When negative charge carriers (e⁻) in LiInSiO₄ olivine is calculated with HSE06 with spin–orbit coupling, the maximum PF/τ at room temperature is 2.7 ×10¹⁰ W/(m K² s), the maximum PF/τ at 600 K is 7.5 ×10¹⁰ W/(m K² s) and the maximum PF/τ at 900 K is 14 ×10¹⁰ W/(m K² s).
When negative charge carriers (e⁻) in Sr₂Nb₂O₇ (strontium pyroniobate) (Cmcm) is calculated with HSE06 with spin–orbit coupling, the maximum power factor divided by relaxation time at 600 K with a Seebeck coefficient magnitude of at least 100 μV/K is 9.3 ×10¹⁰ W/(m K² s).
We ran r2SCAN with spin–orbit coupling on negative charge carriers (e⁻) in F1 Mo2 O7 Sc1 (P2/c) and found that its maximum PF/τ at room temperature is 9.0 ×10¹⁰ W/(m K² s), its maximum PF/τ at 600 K is 16 ×10¹⁰ W/(m K² s) and its maximum PF/τ at 900 K is 22 ×10¹⁰ W/(m K² s).
When negative charge carriers (e⁻) in Al1 In1 P2 (I4̄2d) is calculated with r2SCAN with spin–orbit coupling, the maximum PF/τ at room temperature is 9.1 ×10¹⁰ W/(m K² s), the maximum PF/τ at 600 K is 37 ×10¹⁰ W/(m K² s) and the maximum PF/τ at 900 K is 81 ×10¹⁰ W/(m K² s).
When negative charge carriers (e⁻) in MgAgSb (magnesium silver antimonide) (F4̄3m) is calculated with HSE06 with spin–orbit coupling, the maximum PF/τ at room temperature is 0.64 ×10¹⁰ W/(m K² s), the maximum PF/τ at 600 K is 2.6 ×10¹⁰ W/(m K² s) and the maximum PF/τ at 900 K is 5.7 ×10¹⁰ W/(m K² s).
We ran r2SCAN with spin–orbit coupling on negative charge carriers (e⁻) in Cu4 P10 Sn1 (R3m) (remark: The undoped crystal's own electrons and holes change the coefficient by 10 μV/K or more up to 10¹⁹ per cm³ at 900 K, and the second set's often at heavier doping and lower temperature too. Those values hang on the gap, and on giving electrons and holes the same relaxation time. r2SCAN usually makes a gap too narrow. HSE06 gives these bands a gap of 1.04 eV) and found that its maximum PF/τ at room temperature is 11 ×10¹⁰ W/(m K² s), its maximum PF/τ at 600 K is 36 ×10¹⁰ W/(m K² s) and its maximum PF/τ at 900 K is 62 ×10¹⁰ W/(m K² s).
When negative charge carriers (e⁻) in Be1 Cd3 Te4 (P4̄3m) is calculated with HSE06 with spin–orbit coupling, the maximum power factor divided by relaxation time at 600 K with a Seebeck coefficient magnitude of at least 100 μV/K is 3.9 ×10¹⁰ W/(m K² s) and the maximum power factor divided by relaxation time at 900 K with a Seebeck coefficient magnitude of at least 100 μV/K is 8.0 ×10¹⁰ W/(m K² s).
We ran r2SCAN with spin–orbit coupling on negative charge carriers (e⁻) in pseudobrookite-type Ga₂TiO₅ and found that its maximum PF/τ at room temperature is 5.5 ×10¹⁰ W/(m K² s), its maximum PF/τ at 600 K is 16 ×10¹⁰ W/(m K² s) and its maximum PF/τ at 900 K is 25 ×10¹⁰ W/(m K² s).
When p-type conduction in half-Heusler TaRuSb is calculated with r2SCAN with spin–orbit coupling (remark: The undoped crystal's own electrons and holes change the coefficient by 10 μV/K or more up to 10¹⁹ per cm³ at 900 K, and the second set's often at heavier doping and lower temperature too. Those values hang on the gap, and on giving electrons and holes the same relaxation time. HSE06 gives these bands a gap of 1.27 eV), the maximum power factor divided by relaxation time at room temperature with a Seebeck coefficient magnitude of at least 100 μV/K is 22 ×10¹⁰ W/(m K² s).
When negative charge carriers (e⁻) in In4 S3 Se1 (Pmn2₁) is calculated with HSE06 with spin–orbit coupling, the maximum power factor divided by relaxation time at 900 K with a Seebeck coefficient magnitude of at least 100 μV/K is 17 ×10¹⁰ W/(m K² s).
When negative charge carriers (e⁻) in H6 In1 N1 O6 P2 (P6₃mc) is calculated with r2SCAN with spin–orbit coupling, the maximum PF/τ at room temperature is 4.6 ×10¹⁰ W/(m K² s), the maximum PF/τ at 600 K is 13 ×10¹⁰ W/(m K² s) and the maximum PF/τ at 900 K is 22 ×10¹⁰ W/(m K² s).
We ran HSE06 with spin–orbit coupling on holes in SrCuScSeS2 (Cmcm) and found that its maximum PF/τ at room temperature is 8.5 ×10¹⁰ W/(m K² s), its maximum PF/τ at 600 K is 25 ×10¹⁰ W/(m K² s) and its maximum PF/τ at 900 K is 39 ×10¹⁰ W/(m K² s).
We ran HSE06 with spin–orbit coupling on p-type conduction in Pd1 Pt3 Se8 (R3̄m) and found that its maximum PF/τ at room temperature is 7.0 ×10¹⁰ W/(m K² s), its maximum PF/τ at 600 K is 17 ×10¹⁰ W/(m K² s) and its maximum PF/τ at 900 K is 29 ×10¹⁰ W/(m K² s).
We ran r2SCAN with spin–orbit coupling on electrons in CaBi6O4(PO4)4 (P-1) and found that its maximum PF/τ at room temperature is 9.3 ×10¹⁰ W/(m K² s), its maximum PF/τ at 600 K is 12 ×10¹⁰ W/(m K² s) and its maximum PF/τ at 900 K is 12 ×10¹⁰ W/(m K² s).
When electrons in HgZnS2 (I-42d) is calculated with HSE06 with spin–orbit coupling, the maximum PF/τ at room temperature is 1.5 ×10¹⁰ W/(m K² s), the maximum PF/τ at 600 K is 4.1 ×10¹⁰ W/(m K² s) and the maximum PF/τ at 900 K is 7.4 ×10¹⁰ W/(m K² s).
When holes in Ca2ZnN2 (I4/mmm) is calculated with r2SCAN with spin–orbit coupling (remark: The undoped crystal's own electrons and holes change the coefficient by 10 μV/K or more up to 10¹⁹ per cm³ at 900 K, and the second set's often at heavier doping and lower temperature too. Those values hang on the gap, and on giving electrons and holes the same relaxation time. r2SCAN usually makes a gap too narrow. HSE06 gives these bands a gap of 1.63 eV), the maximum PF/τ at room temperature is 13 ×10¹⁰ W/(m K² s), the maximum PF/τ at 600 K is 32 ×10¹⁰ W/(m K² s) and the maximum PF/τ at 900 K is 48 ×10¹⁰ W/(m K² s).